DFT results

* InAuLi2 (F-43m): PBE unit cell volume (16 atoms) 280.1 Å³
* PdZrSi (Pnma): LDA volume of the conventional unit cell 189.5 Å³, number of atoms in the cell 12
* BiPbCsF6 (P312): PET-MAD-S 1.6 (machine-learned potential) conventional cell volume 222.0 Å³, number of formula units Z 1, volume per atom 24.67 Å³
* Ti2HfC (Cmmm): LDA unit-cell volume (8 atoms) 117.9 Å³, volume per atom 14.74 Å³
* InAgSe2O8 (C2/m): HSE06 cell volume (24 atoms) 374.3 Å³, volume per atom 15.60 Å³
* In2TeSe (P1): r2SCAN+D3(BJ) unit-cell volume 120.0 Å³, number of formula units Z 1
* AlAuS2 (I-42d): HSE06 volume of the unit cell (16 atoms) 334.2 Å³, volume per atom 20.89 Å³
* ThCuBaS4 (P2_1/m): r2SCAN volume of the conventional unit cell (14 atoms) 329.6 Å³
* Al3RhMg (Pnma): r2SCAN unit cell volume (Z = 4) 340.8 Å³, volume per atom 17.04 Å³
* K2Yb2Sb2F (I4/mmm): r2SCAN cell volume 430.8 Å³, number of atoms in the cell 14
* Ni2Mn2GeAs (P-6m2): r2SCAN unit cell volume 79.50 Å³, number of atoms in the cell 6
* AlGa3BN5 (R3m): PBEsol conventional cell volume (hexagonal axes, Z = 3) 303.9 Å³, volume per atom 10.13 Å³
* Al4PAs2Sb (R3m): HISS+SOC volume of the unit cell (hexagonal axes, 24 atoms) 564.4 Å³
* AlLa3 (I4/mmm): BEEF-vdW volume of the conventional unit cell (Z = 2) 247.7 Å³
* ilmenite VCoO3 (R-3): r2SCAN+rVV10 unit cell volume (hexagonal axes, Z = 6) 291.4 Å³, volume per atom 9.713 Å³
* RuMg6Te2 (P-62m): r2SCAN conventional cell volume (Z = 1) 203.4 Å³
* Ti12Zr6O (R-3m): r2SCAN unit cell volume (hexagonal axes) 1055 Å³, number of formula units Z 3
* ordered WS1.75Te0.25 (Cm): GFN1-xTB (tight binding) volume of the unit cell 418.4 Å³, number of atoms in the cell 24
* PbAs2O6 (P-31m): PBE volume of the unit cell 119.7 Å³, number of atoms in the cell 9
* ordered Sn0.5Ge0.5S2 (C2/m): r2SCAN+rVV10 unit cell volume (12 atoms) 257.5 Å³
* C4H2Cl2N2S (P2_1/c): r2SCAN+rVV10 unit cell volume 620.0 Å³, number of formula units Z 4
* ordered Hf0.5Ti0.5N (P-6m2): CHGNet 0.3.0 (machine-learned potential) cell volume V 43.91 Å³, number of atoms in the cell 4, volume per atom 10.98 Å³
* VZrCN (R3m): SevenNet-l3i5 (machine-learned potential) unit cell volume (hexagonal axes) 128.0 Å³, number of formula units Z 3
* La3AsTe6 (Cmc2_1): r2SCAN+rVV10 cell volume 1444 Å³, number of formula units Z 4
* MnS2 (P2_1/m): PBE unit cell volume 128.8 Å³, number of atoms in the cell 6
* LaTiSbS6 (P21/m): r2SCAN+rVV10 unit cell volume (Z = 2) 389.0 Å³
* CuRbSe (P6_3/mmc): PBEsol unit cell volume 152.4 Å³, number of formula units Z 2, volume per atom 25.40 Å³
* ordered Hf0.5Ti0.5W2 (F-43m): PBEsol volume of the conventional unit cell (24 atoms) 417.5 Å³
* Pd2GaMg (Fm-3m): rVV10 unit cell volume 250.5 Å³, number of formula units Z 4, volume per atom 15.66 Å³
* Tl3TaS4 (I-43m): PBE volume of the unit cell (16 atoms) 482.6 Å³
* VLi3S4 (P-43m): r2SCAN cell volume V 208.7 Å³, number of formula units Z 1, volume per atom 26.09 Å³
* ordered Na0.8Li0.2H (Immm): r2SCAN volume of the conventional unit cell (20 atoms) 254.2 Å³